Simulation summary

Zr$_{2}$N$_{2}$Po (P6$_{3}$/mmc)
functional: Boltzmann equation in r2SCAN
fraction of the phonon thermal conductivity carried by interband tunneling at 300 K (r2SCAN BTE): 0.60 %
mean relative spectral width of the phonon modes at 300 K from Boltzmann transport theory at the r²SCAN level: 1.16 %

HfNF (P2$_{1}$/c)
functional: Boltzmann equation in r2SCAN
fraction of the phonon thermal conductivity carried by interband tunneling at 300 K (r2SCAN BTE): 7.19 %
anisotropy factor κ$_{lat}$(max)/κ$_{lat}$(min) at T = 300 K from the BTE with the r2SCAN meta-GGA: 2.29
smallest principal value of the lattice thermal conductivity tensor at 300 K from the Boltzmann transport equation with r²SCAN: 3.61 W/(m·K)
mean relative spectral width of the phonon modes at 300 K from Boltzmann transport theory at the r²SCAN level: 2.54 %
r2SCAN direction-averaged lattice thermal conductivity κ$_{L}$ at 300 K: 6.13 W/(m·K)

half-Heusler ScRhTe
functional: Boltzmann equation in r2SCAN
fraction of the phonon thermal conductivity carried by interband tunneling at 300 K (r2SCAN BTE): 0.26 %
anisotropy factor κ$_{lat}$(max)/κ$_{lat}$(min) at T = 300 K from the BTE with the r2SCAN meta-GGA: 1.00
smallest principal value of the lattice thermal conductivity tensor at 300 K from the Boltzmann transport equation with r²SCAN: 13.13 W/(m·K)
mean relative spectral width of the phonon modes at 300 K from Boltzmann transport theory at the r²SCAN level: 0.49 %
κ$_{l}$,avg (300 K, phonon BTE, r2SCAN): 13.13 W/(m·K)

B20 RuGe
functional: Boltzmann equation in r2SCAN
fraction of the phonon thermal conductivity carried by interband tunneling at 300 K (r2SCAN BTE): 1.71 %
anisotropy factor κ$_{lat}$(max)/κ$_{lat}$(min) at T = 300 K from the BTE with the r2SCAN meta-GGA: 1.00
smallest principal value of the lattice thermal conductivity tensor at 300 K from the Boltzmann transport equation with r²SCAN: 8.93 W/(m·K)
mean relative spectral width of the phonon modes at 300 K from Boltzmann transport theory at the r²SCAN level: 0.71 %
κ$_{l}$,avg (300 K, phonon BTE, r2SCAN): 8.93 W/(m·K)
direction-averaged κ$_{L}$ (r2SCAN, 300 K, 50 nm grains): 5 W/(m·K)

GaAl$_{3}$N$_{4}$ (Pm)
functional: Boltzmann equation in r2SCAN
fraction of the phonon thermal conductivity carried by interband tunneling at 300 K (r2SCAN BTE): 0.00 %
anisotropy factor κ$_{lat}$(max)/κ$_{lat}$(min) at T = 300 K from the BTE with the r2SCAN meta-GGA: 1.42
smallest principal value of the lattice thermal conductivity tensor at 300 K from the Boltzmann transport equation with r²SCAN: 123.00 W/(m·K)
mean phonon Γ/ω (r2SCAN, 300 K): 0.2 %
κ$_{l}$,avg (300 K, phonon BTE, r2SCAN): 142.87 W/(m·K)

Hg2NpO4 (P-1)
functional: Boltzmann equation in r2SCAN+rVV10
fraction of the phonon thermal conductivity carried by interband tunneling at 300 K (r2SCAN BTE): 6.66 %
mean relative spectral width of the phonon modes at 300 K from Boltzmann transport theory at the r²SCAN level: 3.47 %

tetragonal LaVO4 (I41/amd)
functional: Boltzmann equation in r2SCAN
fraction of the phonon thermal conductivity carried by interband tunneling at 300 K (r2SCAN BTE): 3.58 %
anisotropy factor κ$_{lat}$(max)/κ$_{lat}$(min) at T = 300 K from the BTE with the r2SCAN meta-GGA: 1.40
smallest principal value of the lattice thermal conductivity tensor at 300 K from the Boltzmann transport equation with r²SCAN: 7.13 W/(m·K)
mean relative spectral width of the phonon modes at 300 K from Boltzmann transport theory at the r²SCAN level: 1.84 %
κ$_{l}$,avg (300 K, phonon BTE, r2SCAN): 8.07 W/(m·K)

K$_{2}$PbIn$_{2}$O$_{6}$ (C2/m)
functional: Boltzmann equation in r2SCAN
fraction of the phonon thermal conductivity carried by interband tunneling at 300 K (r2SCAN BTE): 6.34 %
anisotropy factor κ$_{lat}$(max)/κ$_{lat}$(min) at T = 300 K from the BTE with the r2SCAN meta-GGA: 2.84
smallest principal value of the lattice thermal conductivity tensor at 300 K from the Boltzmann transport equation with r²SCAN: 2.14 W/(m·K)
mean relative spectral width of the phonon modes at 300 K from Boltzmann transport theory at the r²SCAN level: 2.29 %
r2SCAN direction-averaged lattice thermal conductivity κ$_{L}$ at 300 K: 4.67 W/(m·K)

Cu$_{2}$GaBSe$_{4}$ (I-4)
functional: Boltzmann equation in r2SCAN
fraction of the phonon thermal conductivity carried by interband tunneling at 300 K (r2SCAN BTE): 2.39 %
lattice thermal conductivity anisotropy κ$_{max}$/κ$_{min}$ at 300 K (r2SCAN): 1.1
lattice thermal conductivity along the least conductive direction at 300 K (r2SCAN): 5.19 W/(m·K)
mean phonon Γ/ω (r2SCAN, 300 K): 1.9 %
κ$_{l}$,avg (300 K, phonon BTE, r2SCAN): 5.36 W/(m·K)

B$_{2}$AsP (I-42d)
functional: Boltzmann equation in r2SCAN
fraction of the phonon thermal conductivity carried by interband tunneling at 300 K (r2SCAN BTE): 0.09 %
anisotropy factor κ$_{lat}$(max)/κ$_{lat}$(min) at T = 300 K from the BTE with the r2SCAN meta-GGA: 1.00
smallest principal value of the lattice thermal conductivity tensor at 300 K from the Boltzmann transport equation with r²SCAN: 262.88 W/(m·K)
mean phonon Γ/ω (r2SCAN, 300 K): 0.1 %
r2SCAN direction-averaged lattice thermal conductivity κ$_{L}$ at 300 K: 263.0 W/(m·K)

Sc$_{2}$SeS$_{2}$ (Immm)
functional: Boltzmann equation in r2SCAN
fraction of the phonon thermal conductivity carried by interband tunneling at 300 K (r2SCAN BTE): 1.46 %
anisotropy factor κ$_{lat}$(max)/κ$_{lat}$(min) at T = 300 K from the BTE with the r2SCAN meta-GGA: 1.68
smallest principal value of the lattice thermal conductivity tensor at 300 K from the Boltzmann transport equation with r²SCAN: 7.47 W/(m·K)
mean relative spectral width of the phonon modes at 300 K from Boltzmann transport theory at the r²SCAN level: 1.35 %
κ$_{l}$,avg (300 K, phonon BTE, r2SCAN): 9.93 W/(m·K)

Ca$_{2}$(O$_{2}$)Cl$_{2}$ (C2/m)
functional: Boltzmann equation in r2SCAN+rVV10
fraction of the phonon thermal conductivity carried by interband tunneling at 300 K (r2SCAN BTE): 4.02 %
mean relative spectral width of the phonon modes at 300 K from Boltzmann transport theory at the r²SCAN level: 2.50 %